At the DFT-PBEsol level, Ge4Si3C in P3m1 shows a lowest optical phonon at the zone centre (negative if imaginary) of 60.76 cm⁻¹.

At the GW (G0W0@r2SCAN) level, arsenopyrite-type RuAsS shows a computed least direct gap of 1.51 eV, a quasiparticle weight at valence top of 0.75, a quasiparticle weight at conduction bottom of 0.74, a computed band gap with spin-orbit coupling of 1.31 eV and a computed least direct gap with spin-orbit coupling of 1.51 eV. In experiments on it, the optical gap is 1.2 eV (arsenopyrite type, 298 K, approximate, diffuse reflectance).

According to DFT-PBEsol, ZrAgAl2 in P4/mmm has a density of states within about 0.2 eV of the Fermi level of 0.386 states/eV per atom, a mean Fermi velocity of 5.806 10⁵ m/s, a shear modulus (Hill average) of 64.63 GPa, a Young's modulus (Hill average) of 163.3 GPa, an elastic constant C11 of 184.8 GPa and an elastic constant C12 of 82.62 GPa.

According to DFT-r2SCAN, intermetallic NbMo in Imma has a formation energy of -0.12 eV/atom.